Computed values

Calculations on CuNi (P4/nmm, #129) with r²SCAN yield an E above hull of 30 meV/atom, an atomisation energy per atom of 4.24 eV atom⁻¹, a DOS at EF of 0.68 per eV per atom, a bare linear specific-heat coefficient γb of 3.20 mJ/(mol K²) and a D_calc of 9.26 g/cc.